Calculated properties

| crystal | symmetry | case | method | EC − ED (HSE06) [eV] | deepest defect level from the nearest band edge (HSE06) [eV] |
|---|---|---|---|---|---|
| Ba4O6Zr | R-3c, rhombohedral | Ce_Ba | the study of a defect in HSE06 (with r²SCAN's lattice and size correction) | 0.40 | 2.28 |
| SrPbW2O8 | I-4 | La on Sr's site | the study of a defect in HSE06 (with r²SCAN+rVV10's lattice and size correction) | 0.65 | 0.65 |